DFT results

Within r2SCAN+U, BiCoO$_5$V (No. 2) is found to have a Pugh's ratio B/G of 1.86, a longitudinal speed of sound of 4.16 km s⁻¹, a transverse sound velocity of 2.33 km s⁻¹, a mean sound speed of 2.59 km s⁻¹, a T$_{Debye}$ of 323 K and a minimum lattice thermal conductivity of 0.86 W/(m K).

Within r2SCAN meta-GGA, the Mössbauer signal from 193Ir nuclei in Ca$_3$Ir$_2$Zn$_9$ (No. 71) is found to have an Ir IS vs. Ir metal of -0.18 mm/s.

Sc(OH)Br$_2$·5H$_2$O (No. 2) was studied in r2SCAN+rVV10, where its formation energy from the elements equals -1.35 eV atom⁻¹.

Within r2SCAN meta-GGA, Co4Zn2GaGe (R-3m) is found to have a ρ of 9.17 g/cm3, an energy relative to competing phases of 44 meV per atom, an E$_{coh}$ of 3.63 eV atom⁻¹ and a density of states at the Fermi energy of 0.31 per eV per atom.

Within SevenNet-0 (machine-learned potential), Au$_2$BaGaGe (No. 119) is found to have a frequency of the lowest Γ-point optical mode (negative values denote imaginary frequencies) of 46.24 1/cm.

tetratin triphosphide (Sn$_4$P$_3$) (No. 166) was studied in PBEsol+SOC, where its superconducting energy gap equals 0.073 meV, its superconducting London penetration depth equals 47 nm, its coherence length ξ equals 1800 nm, its γ (with electron-phonon mass enhancement) equals 6.7 mJ/(K² mol of formula units), its N(E$_F$) for both spins equals 0.29 per eV per atom and its free-carrier plasma frequency equals 5.0 eV.

AsPb$_2$Pd$_3$ (No. 36) was studied in r2SCAN meta-GGA, where its n(As 4s) per atom summed over filled states equals 1.6, its DOS-weighted average of E − E$_F$ over occupied As 4s states equals -11.64 eV, its n(As 4p) per atom summed over filled states equals 3.5 and its DOS-weighted average of E − E$_F$ over occupied As 4p states equals -4.09 eV.

Within r2SCAN meta-GGA, LaNiSb (No. 194) is found to have a ρλ figure of merit along the worst transport axis of 87.3 ×10⁻¹⁶ Ω m².

Zr2N2S (P63/mmc) was studied in r2SCAN meta-GGA, where its highest principal lattice thermal conductivity (LTC) at 300 K from an r2SCAN phonon BTE calculation equals 22.34 W/(m K).

Within r2SCAN meta-GGA, GaPt$_3$Sc$_4$ (No. 166) is found to have an electronic density of states N(E$_F$) with SO coupling of 0.55 per eV per atom.

Within r2SCAN meta-GGA, niobium dioxyfluoride (NbO$_2$F) (No. 46) (remark: signs depend on the cell's orientation) is found to have a linear electro-optic coefficient r$_{33}$ of -62.3 pm/V, a linear electro-optic coefficient r$_{51}$ of -26.7 pm/V, a linear electro-optic coefficient r$_{23}$ of -22.7 pm/V, a linear electro-optic coefficient r$_{13}$ of -10.8 pm/V and a linear electro-optic coefficient r$_{42}$ of -8.50 pm/V.

GeMgO$_6$Y$_2$ (No. 148) was studied in PET-OMat-S (machine-learned potential), where its isotropic shear modulus μ (Hill approximation) equals 68.23 GPa, its modulus of elasticity (Hill average) equals 172.8 GPa, its elastic constant C$_{11}$ equals 263.3 GPa, its elastic constant C$_{12}$ equals 108.5 GPa, its elastic constant C$_{13}$ equals 41.33 GPa and its elastic constant C$_{33}$ equals 219.3 GPa.